Simulation summary

In₂PAs (space group P4̄m2) / PET-OMat-S (machine-learned potential) / unit cell volume: 112.1 Å³ / number of formula units Z: 1